vdW-DF3-opt2 gives B2 RuAl (Pm-3m) (+1.5% biaxial strain in the (110) plane) a lowest zone-center optical phonon frequency (negative if imaginary) of 282.9 cm-1. rev-vdW-DF2 predicts that ordered AuAl$_{0.5}$In$_{0.5}$O$_{2}$ (R$\bar{3}$m, rhombohedral) (at the lattice parameters of Au$_{2}$AlGaO$_{4}$) has a near-Fermi-level density of states (DOS, window half-width ≈ 0.2 eV) of 0.074 states/eV per atom. rVV10 predicts that TlInH2S2 (P-1) has a calculated electronic band gap of 0.93 eV. r2SCAN shifted to the HSE06 gap gives ScPdYSe$_{3}$ (Cmcm, orthorhombic) a refractive index n along [100] at λ = 589 nm of 4.01, a n (E ∥ b, λ = 589 nm) of 4.41 and a real part of the refractive index for E ∥ c at 589 nm of 4.67. r²SCAN gives Ru$_{5}$Nb$_{2}$ScB$_{2}$ (Cmmm, orthorhombic) a 2p orbital population per B atom (occupied states) of 2.4 and a centre of gravity of the occupied B 2p states with respect to the Fermi energy of -4.12 eV. r²SCAN predicts that TaLaCa$_{2}$O$_{6}$ (R$\bar{3}$, rhombohedral) has a lowest zone-center optical phonon frequency (negative if imaginary) of 117.8 cm-1, an orientationally averaged electronic relative permittivity ε$_{r}$,∞ of 4.059, a directionally averaged long-wavelength refractive index of 2.015 and an optical birefringence (extraordinary minus ordinary) of -0.008. r2SCAN+U shifted to the HSE06 gap gives Mo$_{2}$InCaO$_{8}$ (I$\bar{4}$, tetragonal) a long-wavelength refractive index of 2.33, a clamped-ion dielectric permittivity ε(∞) of 5.41, a RI at 589 nm of 2.25, a long-wavelength birefringence of 0.136, a 589 nm birefringence of 0.726 and an optical absorption edge at 1 μm⁻¹ (direct transitions only) of 1.81 eV. r²SCAN gives Zr$_{2}$HfSc (R3m, rhombohedral) a magnitude of C$_{Q}$(Hf) of 1047 MHz and a maximum hafnium nuclear quadrupole resonance (NQR) frequency of 224 MHz. r2SCAN+rVV10 gives Au(111)/BaSb$_{2}$O$_{6}$(10$\bar{1}$1) a shortest interatomic distance across the interface of 2.24 Å and an interfacial dipole of 0.0988 eV. r²SCAN gives Ga$_{8}$Ca (I4/mmm, tetragonal) an average net Bader charge per Ca atom of 1.33 e and an average net Bader charge per Ga atom of -0.17 e. r²SCAN predicts that Sn$_{4}$Pd$_{4}$La$_{3}$ (Immm, orthorhombic) (remark: elastically unstable) has an elastic stiffness constant C$_{11}$ of 88.7 GPa, an elastic stiffness constant C$_{12}$ of 54.9 GPa, an elastic stiffness constant C$_{13}$ of 69.3 GPa, an elastic stiffness constant C$_{22}$ of 144 GPa, an elastic stiffness constant C$_{23}$ of 85.6 GPa and an elastic stiffness constant C$_{33}$ of 142 GPa. r2SCAN+rVV10 predicts that TbHg(110)/MgO(100), fit 2 (remark: this method failed a lab check: work of separation) has an ideal work of separation of 0.874 J m-2. MS2 gives Na2ZnSn2S6 (Fdd2) a ΔE$_{f}$ of -0.77 eV per atom. MACE-MPA-0 (machine-learned potential) gives Ti$_{2}$ScSrBa$_{2}$O$_{9}$ (P$\bar{3}$m1, trigonal) a compression modulus of 144 GPa. r²SCAN gives AlAg$_{2}$BSe$_{4}$ (I$\bar{4}$, tetragonal) a maximum directional lattice thermal conductivity at 300 K from the Boltzmann transport equation with r2SCAN of 0.80 W/(m·K), an isotope-pure κ$_{ph}$ at T = 300 K, averaged over directions (BTE, r2SCAN) of 0.74 W/(m·K), a relative weight of four-phonon processes in the scattering of heat-conducting phonons at 300 K (r2SCAN Boltzmann transport) of 26.6 %, a MFP below which phonons contribute 50% of κ$_{lat}$ at 300 K (r²SCAN, BTE) of 4.3 nm, a κ$_{ph}$,a (300 K, r2SCAN BTE) of 0.80 W/(m·K) and a component of the lattice thermal conductivity tensor along b at 300 K (DFT-r2SCAN, BTE) of 0.80 W/(m·K). r2SCAN+rVV10 with HSE06 band edges gives a Co$_{2}$MnGa(110) contact to GaAs(110) (remark: this method failed a lab check: a barrier's change between two metals on one substrate) an n-SBH of 0.437 eV and a p-SBH of 0.869 eV.